At the r²SCAN with spin–orbit coupling level, SnClF (stannous chlorofluoride) in Pnma, no. 62 shows a magnitude of the valence-band spin splitting of 0.00 meV, a valence-band spin-splitting coefficient α of 0.00 eV Å, a magnitude of the conduction-band spin splitting of 0.00 meV and a spin-splitting coefficient αCB of 0.00 eV Å.

According to r²SCAN with spin–orbit coupling, the Li-Nb-Ir-Al compound LiNbIrAl in F-43m, no. 216 has a magnitude of the valence-band spin splitting of 66 meV and a magnitude of the conduction-band spin splitting of 0.00 meV.

At the r²SCAN with spin–orbit coupling level, Ba3BiP (barium bismuth phosphide) in Pnma, no. 62 shows a magnitude of the valence-band spin splitting of 0.00 meV, a valence-band spin-splitting coefficient α of 0.00 eV Å, a magnitude of the conduction-band spin splitting of 0.00 meV and a spin-splitting coefficient αCB of 0.00 eV Å.

At the r²SCAN with spin–orbit coupling level, C14H18Cl2N2O2Ti in Cc, no. 9 shows a magnitude of the valence-band spin splitting of 0.00 meV and a magnitude of the conduction-band spin splitting of 0.00 meV.

According to r²SCAN with spin–orbit coupling, Rb3ScSi2O7 in P63/mmc, no. 194 has a magnitude of the valence-band spin splitting of 0.00 meV, a valence-band spin-splitting coefficient α of 0.00 eV Å, a magnitude of the conduction-band spin splitting of 0.00 meV and a spin-splitting coefficient αCB of 0.00 eV Å.

At the r²SCAN with spin–orbit coupling level, BaGa2Si2O8 in P21/c, no. 14 shows a magnitude of the valence-band spin splitting of 0.00 meV, a valence-band spin-splitting coefficient α of 0.00 eV Å, a magnitude of the conduction-band spin splitting of 0.00 meV and a spin-splitting coefficient αCB of 0.00 eV Å.

At the r²SCAN with spin–orbit coupling level, C8H17BrN2 in P21, no. 4 shows a magnitude of the valence-band spin splitting of 16 meV, a valence-band spin-splitting coefficient α of 0.09 eV Å and a magnitude of the conduction-band spin splitting of 1 meV.

At the r²SCAN with spin–orbit coupling level, CdTe (cadmium(II) telluride) in R-3m, no. 166 shows a magnitude of the valence-band spin splitting of 0.00 meV, a valence-band spin-splitting coefficient α of 0.00 eV Å, a magnitude of the conduction-band spin splitting of 0.00 meV and a spin-splitting coefficient αCB of 0.00 eV Å.

According to r²SCAN with spin–orbit coupling, LiBi3O4I2 in Amm2, no. 38 has a magnitude of the valence-band spin splitting of 8 meV, a magnitude of the conduction-band spin splitting of 240 meV and a spin-splitting coefficient αCB of 1.8 eV Å.

At the r²SCAN with spin–orbit coupling level, ordered Cs0.25Na0.5Li0.25H in Cmcm, no. 63 shows a magnitude of the valence-band spin splitting of 0.00 meV, a valence-band spin-splitting coefficient α of 0.00 eV Å, a magnitude of the conduction-band spin splitting of 0.00 meV and a spin-splitting coefficient αCB of 0.00 eV Å.

According to r²SCAN with spin–orbit coupling, ordered TiFe2Ge0.25Si0.75 in R-3m, no. 166 has a magnitude of the valence-band spin splitting of 0.00 meV, a valence-band spin-splitting coefficient α of 0.00 eV Å, a magnitude of the conduction-band spin splitting of 0.00 meV and a spin-splitting coefficient αCB of 0.00 eV Å.

According to r²SCAN with spin–orbit coupling, CsLiCeCl6 in P-31c has a magnitude of the valence-band spin splitting of 0.00 meV, a valence-band spin-splitting coefficient α of 0.00 eV Å, a magnitude of the conduction-band spin splitting of 0.00 meV and a spin-splitting coefficient αCB of 0.00 eV Å.

At the r²SCAN with spin–orbit coupling level, Hf(BH4)4 in P-43m, no. 215 shows a magnitude of the valence-band spin splitting of 0.00 meV and a magnitude of the conduction-band spin splitting of 0.00 meV.

At the r²SCAN with spin–orbit coupling level, KLiPa2S6 in R3 shows a magnitude of the valence-band spin splitting of 37 meV and a magnitude of the conduction-band spin splitting of 160 meV.

At the r²SCAN with spin–orbit coupling level, C6H6N2O5 in P-1, no. 2 shows a magnitude of the valence-band spin splitting of 0.00 meV, a valence-band spin-splitting coefficient α of 0.00 eV Å, a magnitude of the conduction-band spin splitting of 0.00 meV and a spin-splitting coefficient αCB of 0.00 eV Å.

At the r²SCAN with spin–orbit coupling level, CsVO2(NO3)2 in P212121, no. 19 shows a magnitude of the valence-band spin splitting of 0.00 meV and a magnitude of the conduction-band spin splitting of 0.00 meV.

At the r²SCAN with spin–orbit coupling level, MgAlO(PO4) in P21/c, no. 14 shows a magnitude of the valence-band spin splitting of 0.00 meV, a valence-band spin-splitting coefficient α of 0.00 eV Å, a magnitude of the conduction-band spin splitting of 0.00 meV and a spin-splitting coefficient αCB of 0.00 eV Å.

According to r²SCAN with spin–orbit coupling, LiGaSnF6 in P312 has a magnitude of the valence-band spin splitting of 1 meV, a magnitude of the conduction-band spin splitting of 4 meV and a spin-splitting coefficient αCB of 0.14 eV Å.

At the r²SCAN with spin–orbit coupling level, LiSrNb2O6F in I-4m2, no. 119 shows a magnitude of the valence-band spin splitting of 0.00 meV and a magnitude of the conduction-band spin splitting of 0.00 meV.

At the r²SCAN with spin–orbit coupling level, Cs2SnSeS2 in C2/m, no. 12 shows a magnitude of the valence-band spin splitting of 0.00 meV, a valence-band spin-splitting coefficient α of 0.00 eV Å, a magnitude of the conduction-band spin splitting of 0.00 meV and a spin-splitting coefficient αCB of 0.00 eV Å.

According to r²SCAN with spin–orbit coupling, HfGeO4 (hafnium germanate) in I41/a, no. 88 has a magnitude of the valence-band spin splitting of 0.00 meV, a valence-band spin-splitting coefficient α of 0.00 eV Å, a magnitude of the conduction-band spin splitting of 0.00 meV and a spin-splitting coefficient αCB of 0.00 eV Å.

At the r²SCAN with spin–orbit coupling level, LiBe4P3 (lithium beryllium phosphide) in R-3m, no. 166 shows a magnitude of the valence-band spin splitting of 0.00 meV, a valence-band spin-splitting coefficient α of 0.00 eV Å, a magnitude of the conduction-band spin splitting of 0.00 meV and a spin-splitting coefficient αCB of 0.00 eV Å.

According to r²SCAN with spin–orbit coupling, ZrOSe in P4/nmm, no. 129 has a magnitude of the valence-band spin splitting of 0.00 meV, a valence-band spin-splitting coefficient α of 0.00 eV Å, a magnitude of the conduction-band spin splitting of 0.00 meV and a spin-splitting coefficient αCB of 0.00 eV Å.

At the r²SCAN with spin–orbit coupling level, Ba4ZrSe6 (barium zirconium selenide) in R-3c, no. 167 shows a magnitude of the valence-band spin splitting of 0.00 meV, a valence-band spin-splitting coefficient α of 0.00 eV Å, a magnitude of the conduction-band spin splitting of 0.00 meV and a spin-splitting coefficient αCB of 0.00 eV Å.